Q: What does DFT-r2SCAN give for La2CuAu3Si4 in P-4m2?
A: The ρλ along the worst axis is 34.0 ×10⁻¹⁶ Ω m².

Task: estimate the r2SCAN+rVV10 result for Ba5YS6 in C2/m.
Answer: ρλ along the worst axis 59.1 ×10⁻¹⁶ Ω m²